DFT results

* Y2HfTiO7 (yttrium hafnium titanium oxide) (space group Cm): WC cell volume V 336.7 Å³, number of atoms in the cell 22
* ScFePt2 intermetallic (space group C2/m): HSE06 cell volume V 124.9 Å³, number of formula units Z 2
* Bi4Ni2O9 (bismuth nickel oxide) (space group Pna2_1): r2SCAN+U cell volume V 794.4 Å³, number of atoms in the cell 60
* CaIr2B2 (space group Fddd): r²SCAN cell volume V 585.6 Å³, number of atoms in the cell 40
* TiVO4 (titanium vanadium oxide) (space group Pmn2_1): PBEsol cell volume V (12 atoms) 192.1 Å³
* CaAuBi (space group F-43m): r²SCAN cell volume V 330.6 Å³, number of formula units Z 4
* CsAsF4 (cesium tetrafluoroarsenite) (space group Cc): r²SCAN cell volume V (Z = 4) 481.0 Å³, volume per atom 20.04 Å³
* Al5InNP3As2 (space group Pm): PBEsol+D3(BJ) cell volume V (Z = 1) 237.4 Å³
* SiGe3C4 (space group P-43m): PBEsol cell volume V 91.84 Å³, number of formula units Z 1, volume per atom 11.48 Å³
* Ti3MoCo2Si3 (titanium molybdenum cobalt silicide) (space group Amm2): HSE06 cell volume V (18 atoms) 239.5 Å³, volume per atom 13.31 Å³
* WMoIr2Ni4 intermetallic (space group Amm2): r²SCAN cell volume V 203.4 Å³, number of formula units Z 2
* MgZn2O3 (space group P-3m1): optB86b-vdW cell volume V 58.54 Å³, number of formula units Z 1, volume per atom 9.757 Å³
* FeWB4 (iron tungsten boride) (space group Immm): PET-OMat-S (machine-learned potential) cell volume V 99.25 Å³, number of atoms in the cell 12
* Ag6Se2S (space group C2/c): r²SCAN cell volume V (36 atoms) 862.6 Å³
* KLiO (space group Cmce): mBEEF cell volume V (24 atoms) 354.6 Å³
* PdAuSb (palladium gold antimonide) (space group P4/nmm): MACE-MPA-0 (machine-learned potential) cell volume V 130.4 Å³, number of atoms in the cell 6, volume per atom 21.73 Å³
* Ca2F3Br (space group R3m): PET-MAD-S 1.6 (machine-learned potential) cell volume V (hexagonal axes, Z = 3) 319.9 Å³
* Ta2CrRu intermetallic (space group P4/mmm): BLYP cell volume V 63.77 Å³, number of atoms in the cell 4, volume per atom 15.94 Å³
* 1T-platinum disulphide (space group P-3m1): r2SCAN+rVV10 cell volume V 56.04 Å³, number of atoms in the cell 3, volume per atom 18.68 Å³
* Ho2Mn12P7 (holmium manganese phosphide) (space group P-6): PBE cell volume V (Z = 1) 267.3 Å³
* Mo6Fe11C5 (space group C2/m): PBE cell volume V 466.8 Å³, number of formula units Z 2, volume per atom 10.61 Å³
* CeSi (space group Pnma): r²SCAN cell volume V 195.6 Å³, number of formula units Z 4
* TiNb2WO10 (titanium niobium tungsten oxide) (space group P2_1/m): rev-vdW-DF2 cell volume V 383.3 Å³, number of formula units Z 2, volume per atom 13.69 Å³
* Li5NbO5 (space group C2/m): r²SCAN cell volume V 430.3 Å³, number of atoms in the cell 44
* Ba2SiSe2S2 (space group P21/m): HSE06 cell volume V (14 atoms) 406.7 Å³
* Ni2AuTe6 (nickel gold telluride) (space group P-31m): PET-OMat-S (machine-learned potential) cell volume V (9 atoms) 218.0 Å³
* BaMg2O3 (barium magnesium oxide) (space group Immm): r²SCAN cell volume V 158.1 Å³, number of formula units Z 2
* Ga4B3N6Sb (space group R3m): PBEsol cell volume V (hexagonal axes) 444.8 Å³, number of atoms in the cell 42
* MnAgTl2Te4 (manganese silver thallium telluride) (space group I-42m): HSE12s cell volume V 584.7 Å³, number of atoms in the cell 16, volume per atom 36.54 Å³
* NaTiH4 (space group P4/nbm): r²SCAN cell volume V (12 atoms) 112.4 Å³
* hexagonal Pd2Ge (space group P-62m): PBEsol cell volume V (Z = 3) 132.4 Å³
* Sc8SnSiGe2S4 (space group C2/m): r²SCAN cell volume V 639.0 Å³, number of formula units Z 2